DFT results

PET-MAD-S 1.6 (machine-learned potential) gives CuIn2 (Cmmm, no. 65) a volume of the conventional unit cell of 249.0 Å³ and a number of atoms in the cell of 12.
r2SCAN+rVV10 gives L12 ScAl3 a unit-cell volume (4 atoms) of 67.88 Å³.